Q: What does r2SCAN+rVV10 give for AuPdAg<sub>2</sub>Br<sub>6</sub> (P1)?
A: The E above hull is 56 meV per atom, the cohesive energy per atom is 2.65 eV/atom, the D<sub>calc</sub> is 6.20 g/cm3 and the formation energy per atom including spin-orbit coupling is -0.291 eV/atom.

Q: What does r2SCAN+rVV10 give for Ce<sub>2</sub>TlCs<sub>3</sub>Te<sub>6</sub> (C2/m)?
A: The E above hull is 65 meV per atom, the cohesive energy per atom is 3.66 eV/atom, the D<sub>calc</sub> is 5.48 g/cm3 and the formation energy per atom including spin-orbit coupling is -1.286 eV/atom.

Q: What does r2SCAN+rVV10 give for C<sub>10</sub>H<sub>8</sub>CoN<sub>8</sub>O<sub>2</sub> (P-1)?
A: The E above hull is 370 meV per atom, the cohesive energy per atom is 4.95 eV/atom and the D<sub>calc</sub> is 1.89 g/cm3.

Q: What does r2SCAN meta-GGA give for IrCs<sub>4</sub>O<sub>4</sub> (C2/m)?
A: The E above hull is 0.0 meV per atom, the cohesive energy per atom is 3.70 eV/atom, the D<sub>calc</sub> is 5.85 g/cm3 and the formation energy per atom including spin-orbit coupling is -1.346 eV/atom.

Task: estimate the r2SCAN+rVV10 result for PSeCl<sub>9</sub> (Ima2).
Answer: E above hull 0.0 meV per atom, cohesive energy per atom 2.34 eV/atom and D<sub>calc</sub> 2.50 g/cm3

Task: estimate the r2SCAN meta-GGA result for TlY(CO3)2 (C2/c).
Answer: E above hull 0.0 meV per atom, cohesive energy per atom 5.93 eV/atom, D<sub>calc</sub> 5.09 g/cm3 and formation energy per atom including spin-orbit coupling -2.067 eV/atom

Task: estimate the r2SCAN+rVV10 result for RbCs<sub>5</sub>H<sub>6</sub> (C2/m).
Answer: E above hull 8 meV per atom, cohesive energy per atom 1.85 eV/atom and D<sub>calc</sub> 3.46 g/cm3

As measured, Mg3B2O6 (Pnnm) has a density of 3.1 g/cm³ (kotoite, natural mineral).
Q: What does r2SCAN meta-GGA give for kotoite-type Mg<sub>3</sub>B<sub>2</sub>O<sub>6</sub>?
A: The E above hull is 0.0 meV per atom, the cohesive energy per atom is 6.03 eV/atom and the D<sub>calc</sub> is 3.10 g/cm3.

Q: What does r2SCAN meta-GGA give for K2TlCdF5 (Immm)?
A: The E above hull is 39 meV per atom, the cohesive energy per atom is 3.56 eV/atom, the D<sub>calc</sub> is 4.83 g/cm3 and the formation energy per atom including spin-orbit coupling is -2.511 eV/atom.

Q: What does r2SCAN+U give for KPuO<sub>11</sub>N<sub>3</sub> (C2/c)?
A: The E above hull is 0.0 meV per atom and the D<sub>calc</sub> is 3.70 g/cm3.

Task: estimate the r2SCAN+rVV10 result for Tl<sub>2</sub>SeBr<sub>4</sub>Cl<sub>2</sub> (I4/mmm).
Answer: E above hull 2 meV per atom, cohesive energy per atom 2.44 eV/atom, D<sub>calc</sub> 5.62 g/cm3 and formation energy per atom including spin-orbit coupling -0.619 eV/atom

Q: What does r2SCAN+rVV10 give for PdP<sub>2</sub>S<sub>6</sub> (C2)?
A: The E above hull is 48 meV per atom, the cohesive energy per atom is 3.57 eV/atom and the D<sub>calc</sub> is 3.19 g/cm3.

Q: What does r2SCAN meta-GGA give for Au<sub>2</sub>Sr<sub>6</sub>N<sub>3</sub>Cl (P-3m1)?
A: The E above hull is 5 meV per atom, the cohesive energy per atom is 3.83 eV/atom, the D<sub>calc</sub> is 5.79 g/cm3 and the formation energy per atom including spin-orbit coupling is -1.037 eV/atom.

Q: What does r2SCAN meta-GGA give for Al<sub>3</sub>CoY<sub>8</sub> (P6<sub>3</sub>mc)?
A: The E above hull is 0.0 meV per atom, the cohesive energy per atom is 4.33 eV/atom and the D<sub>calc</sub> is 4.51 g/cm3.

Q: What does r2SCAN+rVV10 give for C<sub>5</sub>H<sub>2</sub>F<sub>2</sub>N<sub>2</sub>O<sub>3</sub> (P2<sub>1</sub>/c)?
A: The E above hull is 633 meV per atom, the cohesive energy per atom is 4.82 eV/atom and the D<sub>calc</sub> is 1.99 g/cm3.

Q: What does r2SCAN+rVV10 give for C10H12ClN3O (P-1)?
A: The E above hull is 151 meV per atom, the cohesive energy per atom is 4.82 eV/atom and the D<sub>calc</sub> is 1.51 g/cm3.

Q: What does r2SCAN+rVV10 give for K3InBr6 (P21/c)?
A: The E above hull is 0.0 meV per atom, the cohesive energy per atom is 3.04 eV/atom and the D<sub>calc</sub> is 3.54 g/cm3.

Q: What does r2SCAN meta-GGA give for Ca4Cu3Zn2P5 (P63/mmc)?
A: The E above hull is 0.0 meV per atom, the cohesive energy per atom is 3.79 eV/atom and the D<sub>calc</sub> is 4.07 g/cm3.

Q: What does r2SCAN+U+rVV10 give for AlMnBr<sub>6</sub> (C2/m)?
A: The E above hull is 86 meV per atom and the D<sub>calc</sub> is 4.10 g/cm3.

Q: What does r2SCAN+rVV10 give for C<sub>7</sub>H<sub>6</sub>N<sub>2</sub>S<sub>2</sub> (P2<sub>1</sub>/c)?
A: The E above hull is 236 meV per atom, the cohesive energy per atom is 4.88 eV/atom and the D<sub>calc</sub> is 1.64 g/cm3.

Task: estimate the r2SCAN meta-GGA result for Cu<sub>2</sub>Sr<sub>3</sub>O<sub>4</sub>F<sub>2</sub> (I4/mmm).
Answer: E above hull 31 meV per atom, cohesive energy per atom 4.93 eV/atom and D<sub>calc</sub> 5.40 g/cm3

Q: What does r2SCAN meta-GGA give for Pt<sub>2</sub>BaS<sub>3</sub> (P4<sub>1</sub>2<sub>1</sub>2)?
A: The E above hull is 0.0 meV per atom, the cohesive energy per atom is 4.88 eV/atom, the D<sub>calc</sub> is 7.20 g/cm3 and the formation energy per atom including spin-orbit coupling is -1.155 eV/atom.

Task: estimate the r2SCAN+rVV10 result for AuK<sub>4</sub>BrCl<sub>2</sub> (P2/m).
Answer: E above hull 41 meV per atom, cohesive energy per atom 3.12 eV/atom, D<sub>calc</sub> 3.20 g/cm3 and formation energy per atom including spin-orbit coupling -1.647 eV/atom

Q: What does r2SCAN+U give for Ba3SrFe2O9 (P-3m1)?
A: The E above hull is 86 meV per atom and the D<sub>calc</sub> is 5.99 g/cm3.

Task: estimate the r2SCAN meta-GGA result for IrZn<sub>2</sub>MgO<sub>6</sub> (R3).
Answer: E above hull 53 meV per atom, cohesive energy per atom 4.39 eV/atom, D<sub>calc</sub> 7.02 g/cm3 and formation energy per atom including spin-orbit coupling -1.516 eV/atom

Task: estimate the r2SCAN+rVV10 result for Au<sub>2</sub>CaF<sub>12</sub> (P-4m2).
Answer: E above hull 34 meV per atom, cohesive energy per atom 3.03 eV/atom, D<sub>calc</sub> 4.70 g/cm3 and formation energy per atom including spin-orbit coupling -1.694 eV/atom